DFT results

compound, space group, system, expt., theory, remark, result
YNiRuSi2 (yttrium nickel ruthenium silicide), "I-4m2, no. 119", -, -, r2SCAN, -, mass per unit volume 6.50 g/cm³; decomposition energy (negative if stable) 14 meV per atom; energy of cohesion 5.79 eV atom⁻¹; N(EF) 0.47 per eV per atom
BeV2O6, C2, -, -, r2SCAN, -, mass per unit volume 2.74 g/cm³; decomposition energy (negative if stable) -4 meV per atom; energy of cohesion 5.95 eV atom⁻¹
InGaTe2 (indium gallium telluride), "P63mc, no. 186", "nanosheet, 1-layer slab", -, PBE+D4, doubtful, VBM depth below vacuum 5.26 eV
W2CoNiSi2 (tungsten cobalt nickel silicide), "Ama2, no. 40", -, -, r2SCAN, -, cell volume per atom 12.1 Å^3/atom
KAgF4 (potassium silver fluoride), "I4/mcm, no. 140", -, -, HSE06, -, computed energy band gap 4.09 eV
RuIrSi2 (ruthenium iridium silicide), "P4/mmm, no. 123", -, -, PET-OMat-S (machine-learned potential), without LO-TO splitting, maximum zone-center phonon frequency (no LO-TO splitting) 388 cm-1
RbTe, Pmma, -, -, r²SCAN+rVV10, -, cell volume per atom 37.5 Å^3/atom
Hf2SeBr5, "Amm2, no. 38", -, -, r²SCAN+rVV10, -, largest site-resolved magnetic moment 0.06 μ_B; magnetisation μ0M 0.01 T; abs((N_↑ − N_↓)/(N_↑ + N_↓)) at EF 7 %; FM stabilisation energy against the most favourable competing order 4 meV per magnetic atom
Ni-Cu-In compound NiCu2In, "F-43m, no. 216", -, -, MACE-MPA-0 (machine-learned potential), -, lowest optical phonon frequency at Γ (imaginary shown as negative) 132.2 cm-1
C14 ZrMn2, -, spin-unpolarized, -, r2SCAN, -, cell volume per atom 14.0 Å^3/atom
Ca2TiSiO6, "Fm-3m, no. 225", -, -, r2SCAN, -, net magnetization 0.00 Bohr magnetons per atom
Na3CrP2 (sodium chromium phosphide), "Ibam, no. 72", -, -, r²SCAN+rVV10, -, mass per unit volume 2.35 g/cm³; energy of cohesion 2.83 eV atom⁻¹; N(EF) 0.275 per eV per atom
zinc blende ZnS, "F-43m, no. 216", pressurized to 12 GPa, "ZnS (cubic, F-43m) at ambient pressure: band gap 3.67 eV (298 K)", B3LYP, -, computed smallest direct gap 4.215 eV
KLa2CuTeS3, "Cmcm, no. 63", element: K, -, "PBEsol, harmonic", -, DFT-PBEsol per-axis ⟨u²⟩^(1/2) of K at T = 298 K 0.194 angstrom
Ca-Mg-Bi compound CaMg2Bi2, "P-3m1, no. 164", "(0001)-oriented surface, film 15.2 angstroms in thickness", -, HSE06@PBE, -, VBM depth below vacuum 4.03 eV
BaPd4Sb12 (barium palladium antimonide), "Im-3, no. 204", -, -, "a learned potential, quasi-harmonic to first order, on a structure that the potential relaxed and DFT didn't", -, linear thermal expansion coefficient αc at room temperature calculated with a machine learning interatomic potential 10.0 10⁻⁶/K
ScMoC2 (scandium molybdenum carbide), "Pmmn, no. 59", "wavelength: 633, thickness: 10", -, "r²SCAN, from the optical spectrum", -, plasma frequency of the Drude term 1.93 eV
NaAgF4 (sodium silver fluoride), "I4/mcm, no. 140", -, -, r²SCAN+rVV10, -, bulk modulus B 48 GPa
LiCrTe2, P-3m1, -, -, r2SCAN, -, mass per unit volume 5.54 g/cm³; decomposition energy (negative if stable) -18 meV per atom; energy of cohesion 3.15 eV atom⁻¹
Na-Mg-Pt compound NaMgPt2, "P4/mmm, no. 123", -, -, PBEsol, -, electrical resistivity of a square nanowire 8 nm wide at room temperature 10.1 μΩ·cm
RbOH, "Cmc21, no. 36", -, RbOH (orthorhombic): density 3.2 g/cm³ (298 K), r²SCAN+rVV10, -, mass per unit volume 3.73 g/cm³; decomposition energy (negative if stable) -195 meV per atom; energy of cohesion 3.46 eV atom⁻¹
Ba2SnSb2, Immm, -, -, r²SCAN+rVV10, -, ΔHf -0.96 eV atom⁻¹
Co2Os3Ir4C (cobalt osmium iridium carbide), "P-3m1, no. 164", -, -, PBEsol, -, net magnetization 0.00 Bohr magnetons per atom
Tl2CaHfS4 (thallium calcium hafnium sulfide), "C2/c, no. 15", -, -, r²SCAN+rVV10, -, mass per unit volume 6.42 g/cm³; decomposition energy (negative if stable) 1 meV per atom; energy of cohesion 4.74 eV atom⁻¹